- Fe5Co2 (C2/m): MEAM (force field) volume of the unit cell 161.5 Å³, number of formula units Z 2
- CsScCl3 (P6_3/mmc): PET-OMat-S (machine-learned potential) volume of the unit cell (Z = 2) 309.0 Å³
- Sr6ZnIn (Cmmm): PBEsol volume of the unit cell 654.5 Å³, number of formula units Z 2, volume per atom 40.91 Å³
- Co2O3 (Pbcn): r²SCAN+U volume of the unit cell 164.4 Å³, number of atoms in the cell 20
- TiMo3S5Se3 (P3m1): rVV10 volume of the unit cell (Z = 1) 236.3 Å³, volume per atom 19.69 Å³
- CrW17Se36 (P-6m2): HSE06+D3 volume of the unit cell 1033 Å³, number of atoms in the cell 54
- Sr16GeV7O32 (P-1): r²SCAN+U volume of the unit cell (Z = 1) 739.8 Å³
- Fe5Cu2Ni (R-3m): MACE-MPA-0 (machine-learned potential) volume of the unit cell (hexagonal axes, Z = 3) 285.8 Å³
- InGaSe2 (P-3m1): PET-MAD-S 1.6+D3(BJ) (machine-learned potential) volume of the unit cell 214.9 Å³, number of formula units Z 2, volume per atom 26.87 Å³
- TiSb (P213): HSE06 volume of the unit cell 153.8 Å³, number of formula units Z 4
- Ag5CuSn2 (Pm): r2SCAN volume of the unit cell (8 atoms) 144.4 Å³, volume per atom 18.05 Å³
- RhGe4 (P3_121): HSE06 volume of the unit cell 259.3 Å³, number of atoms in the cell 15
- MgCd2HgSeTe3 (Cm): r2SCAN volume of the unit cell 532.9 Å³, number of formula units Z 2
- W6Mo (P-1): GFN1-xTB (tight binding) volume of the unit cell (Z = 1) 120.8 Å³
- Sc3CoSn2 (Pnma): r2SCAN volume of the unit cell (Z = 4) 506.6 Å³
- zinc-blende HgTe: PBEsol volume of the unit cell 276.8 Å³, number of atoms in the cell 8
- ZrIBr (R3m): r²SCAN+D4 volume of the unit cell (hexagonal axes, 9 atoms) 255.8 Å³
- Ca2AgBiS4 (P2/m): HSE06 volume of the unit cell 183.5 Å³, number of atoms in the cell 8, volume per atom 22.94 Å³
- MgCdTe2 (P3m1): r2SCAN volume of the unit cell 138.2 Å³, number of formula units Z 1, volume per atom 34.55 Å³
- BaSrPCl (R3m): r2SCAN volume of the unit cell (hexagonal axes, Z = 3) 393.2 Å³, volume per atom 32.77 Å³
- LaAuAs (P6_3/mmc): SevenNet-l3i5 (machine-learned potential) (remark: doubtful: it relaxed to a cell whose proportions differ from the given one's by over 8%) volume of the unit cell 143.9 Å³, number of formula units Z 2
- Ta6TiRu (I4/mmm): PET-MAD-S 1.6 (machine-learned potential) volume of the unit cell (Z = 2) 275.0 Å³
- Pt6Cu2Zn (Fmmm): r²SCAN+rVV10 volume of the unit cell (Z = 4) 505.6 Å³
- MgFe3C2 (P6/mmm): PBE volume of the unit cell (Z = 1) 58.50 Å³, volume per atom 9.750 Å³
- Co3Cu (Pmmm): MACE-MPA-0 (machine-learned potential) volume of the unit cell 44.87 Å³, number of atoms in the cell 4, volume per atom 11.22 Å³
- orthorhombic YAlO3: LDA volume of the unit cell 196.8 Å³, number of atoms in the cell 20
- 1T-RhTe2: PBEsol volume of the unit cell 70.08 Å³, number of formula units Z 1
- LiBiTe2 (P3m1): r²SCAN+rVV10 volume of the unit cell (4 atoms) 128.1 Å³
- BaB6O10 (P2_1): r2SCAN volume of the unit cell (34 atoms) 287.0 Å³, volume per atom 8.440 Å³
- FeCoPt2 (P4/mmm): PET-OMat-S (machine-learned potential) volume of the unit cell (Z = 1) 54.84 Å³, volume per atom 13.71 Å³
- Ti4ZrS5Se5 (P3m1): rVV10 volume of the unit cell 326.1 Å³, number of formula units Z 1, volume per atom 21.74 Å³
- AlB3As4 (Imm2): rev-vdW-DF2 volume of the unit cell (Z = 4) 515.2 Å³, volume per atom 16.10 Å³